Crystal & Symmetry & Theory & Remark & Result \\
\hline
tetragonal Pt₉CoFe₂ & #123 & r2SCAN & - & N(EF) with SOC 0.81 per eV per atom; E_coh with spin-orbit coupling 5.24 eV/atom \\
rhombohedral Au₃Na₃Sb₂ & #166 & r2SCAN+rVV10 & - & density 7.65 g/cc; energy above the lowest-energy combination of other phases 24 meV/atom; crystal binding energy relative to isolated atoms 2.94 eV/atom; total density of states (TDOS) at EF 0.02 per eV per atom \\
IrGa on N-terminated diamond(001) & - & r2SCAN with HSE06 band edges & this method failed its lab check & electron injection barrier 3.33 eV; hole injection barrier 1.97 eV \\
hexagonal Nb₃PbS₆ & #193 & HSE06 & - & calculated band gap with SOC 0.00 eV \\
monoclinic CdZn₂Ir₃Sr₆ & #8 & HSE06 & - & mean atomic volume 34.2 Å3/atom \\
rhombohedral Bi₂PbSe₄ & #166 & r2SCAN+rVV10 & - & highest hole effective mass in any crystal direction 0.80 mₑ; vertical energy spacing from the valence band edge to the next band below 1.00 eV; minimum VB1–VB2 splitting over states near the VBM 0.60 eV; energy separation between the VBM and the opposite-spin valence band edge 0.00 eV \\
ZrTi2S & Cmcm & r2SCAN & - & density 5.56 g/cc; energy above the lowest-energy combination of other phases -44 meV/atom; crystal binding energy relative to isolated atoms 5.48 eV/atom; total density of states (TDOS) at EF 0.62 per eV per atom \\
Y2VBiO8 & I-4m2 & PET-OMAD-S (machine-learned potential) & - & polycrystalline shear modulus in the Voigt-Reuss-Hill approximation 41.57 GPa; Young's modulus E in the Hill approximation 112.0 GPa; single-crystal elastic constant C11 201.8 GPa; single-crystal elastic constant C12 59.88 GPa; single-crystal elastic constant C13 81.48 GPa; single-crystal elastic constant C33 266.9 GPa \\